Rb2Li5B7O14 (space group No. 40); r2SCAN; elastic constant (C11) 46.0 GPa; elastic constant (C12) 10.7 GPa; elastic constant (C13) 10.5 GPa; elastic constant (C22) 130 GPa; elastic constant (C23) 26.4 GPa; elastic constant (C33) 181 GPa
Sc6Co2Si (space group No. 71); r2SCAN; elastic constant (C11) 149 GPa; elastic constant (C12) 47.5 GPa; elastic constant (C13) 58.7 GPa; elastic constant (C22) 149 GPa; elastic constant (C23) 53.7 GPa; elastic constant (C33) 155 GPa
Cu2TaSe4 (space group P-42m); r2SCAN+rVV10; elastic constant (C11) 86.0 GPa; elastic constant (C12) 17.5 GPa; elastic constant (C13) 13.3 GPa; elastic constant (C33) 23.1 GPa; elastic constant (C44) 6.1 GPa; elastic constant (C66) 23.5 GPa
BaCuO2Br (space group No. 63); r2SCAN; elastic constant (C44) 13.6 GPa; elastic constant (C55) 21.0 GPa; elastic constant (C66) 14.6 GPa
NbCoNiAl (space group No. 216); r2SCAN; elastic constant (C11) 264 GPa; elastic constant (C12) 152 GPa; elastic constant (C44) 108 GPa
Y6MgRu2 (space group No. 71); r2SCAN; elastic constant (C44) 29.4 GPa; elastic constant (C55) 24.5 GPa; elastic constant (C66) 29.9 GPa
La2YRhO6 (space group No. 14); r2SCAN; elastic constant (C11) 244 GPa; elastic constant (C12) 164 GPa; elastic constant (C13) 110 GPa; elastic constant (C22) 241 GPa; elastic constant (C23) 107 GPa; elastic constant (C33) 275 GPa
WSi (space group P4/nmm); r2SCAN; elastic constant (C11) 408 GPa; elastic constant (C12) 175 GPa; elastic constant (C13) 168 GPa; elastic constant (C33) 479 GPa; elastic constant (C44) 225 GPa; elastic constant (C66) 236 GPa